Simulation summary

When HgMg₃S₄ (P-43m, no. 215) is calculated with AMSET without the carriers' screening of phonons (r²SCAN's bands fitted to HSE06's, with spin-orbit coupling), the mobility of electrons at 900 K by AMSET is 23 cm²/(V s), the peak power factor with electrons at 900 K by AMSET is 3.1 μW/(cm K²), the Seebeck coefficient with 10¹⁹ electrons per cm³ at 900 K by AMSET is -260 μV/K, the peak figure of merit with electrons at 900 K for an assumed lattice is 0.23, the mobility of electrons at 900 K by AMSET along the second-best axis is 23 cm²/(V s) and the rate at which polar phonons scatter electrons in the pure crystal at 900 K is 279.3 per ps.